Computed values

[GGA-PBEsol] cubic perovskite CaNbO3 (Pm-3m): cell volume (Z = 1) = 63.13 Å³
[SevenNet-0 (machine-learned potential)] Rh2O3(II)-type ferric oxide: unit cell volume (Z = 4) = 206.5 Å³
[MS2] CsCl-type ZrRu: conventional cell volume = 34.34 Å³, number of atoms in the cell = 2, volume per atom = 17.17 Å³
[r²SCAN+rVV10] YAl4GaN6 (No. 156): cell volume (12 atoms) = 139.7 Å³
[r²SCAN] CaIn2 (P63/mmc): unit cell volume = 162.2 Å³, number of formula units Z = 2
[r²SCAN] manganese monogermanide (MnGe) (No. 194): conventional cell volume = 65.16 Å³, number of formula units Z = 2
[r²SCAN] cubic strontium stannate: conventional cell volume = 67.08 Å³, number of atoms in the cell = 5
[HSE] potassium tetrachloroplumbate(II) (K2PbCl4) (No. 12): cell volume (14 atoms) = 453.2 Å³